DFT results

At the r²SCAN level, Li4P2O7 [P-1] shows a Fröhlich coupling constant α for electrons of 2.43, a binding energy of the electron polaron of 209 meV, a polaron-renormalized electron effective mass of 0.99 m_e, a hole Fröhlich coupling constant of 9.84 and an average energy of the polar longitudinal-optic modes of 83 meV.

At the r²SCAN level, Sr2Bi2O5 [P21/c] shows a Fröhlich coupling constant α for electrons of 3.10, a binding energy of the electron polaron of 151 meV, a polaron-renormalized electron effective mass of 1.9 m_e, a hole Fröhlich coupling constant of 3.25, a stabilisation energy of the hole polaron of 160 meV and a polaron-renormalised hole mass of 2.3 m_e.

At the r²SCAN level, BaAlBO4 [Cm] shows a Fröhlich coupling constant α for electrons of 3.19, a binding energy of the electron polaron of 168 meV, a polaron-renormalized electron effective mass of 1.0 m_e, a hole Fröhlich coupling constant of 6.73 and an average energy of the polar longitudinal-optic modes of 50 meV.

According to r²SCAN, K2LiBO3 [C2, No. 5] has a Fröhlich coupling constant α for electrons of 4.23, a binding energy of the electron polaron of 179 meV, a polaron-renormalized electron effective mass of 1.5 m_e, a hole Fröhlich coupling constant of 18.2 and an average energy of the polar longitudinal-optic modes of 40 meV.

At the r²SCAN level, perovskite zinc metagermanate [Pnma, No. 62] shows a Fröhlich coupling constant α for electrons of 1.74, a binding energy of the electron polaron of 98 meV, a polaron-renormalized electron effective mass of 0.35 m_e and an average energy of the polar longitudinal-optic modes of 55 meV.

According to r²SCAN, NdHo3S6 [P21/m] has a Fröhlich coupling constant α for electrons of 1.55, a binding energy of the electron polaron of 59 meV, a polaron-renormalized electron effective mass of 0.97 m_e, a hole Fröhlich coupling constant of 1.65, a stabilisation energy of the hole polaron of 63 meV and a polaron-renormalised hole mass of 1.0 m_e.

According to r²SCAN, ZnGaAlO4 [Imma, No. 74] has a Fröhlich coupling constant α for electrons of 1.29, a binding energy of the electron polaron of 111 meV, a polaron-renormalized electron effective mass of 0.40 m_e and an average energy of the polar longitudinal-optic modes of 84 meV.

At the r²SCAN+rVV10 and r²SCAN level, BiSbTe3 [R3m, No. 160] shows a Fröhlich coupling constant α for electrons of 0.249, a binding energy of the electron polaron of 3.8 meV, a polaron-renormalized electron effective mass of 0.13 m_e, a hole Fröhlich coupling constant of 0.262, a stabilisation energy of the hole polaron of 4.0 meV and a polaron-renormalised hole mass of 0.15 m_e.